DFT results

Within r2SCAN meta-GGA, Mg6RhAu5 (Cmmm) is found to have an ε2^inter(0.5 eV) of 74, an ε2^inter(0.75 eV) of 44, an ε2^inter(1 eV) of 30, an ε2^inter(1.25 eV) of 24, an ε2^inter(1.5 eV) of 19 and an ε2^inter(2 eV) of 16.
Within GFN1-xTB (tight binding), 3C-SiC (+1.5% biaxial strain in the (110) plane) is found to have a strain energy of 7.184 meV/atom and a ⟨σ∥⟩ (tension positive) of 6.670 GPa.
Within HSE06 hybrid DFT, C12H10N2O4SZn (001) (C2/c) (top layer O, then O and ZnS, from the bulk band edges) is found to have a CBM depth below vacuum of 4.78 eV.
A sheet of CdI2-type SiS2 (P-3m1) (1 layer) was studied in HSE06+D3, where its cleaving energy equals 0.25 J/m².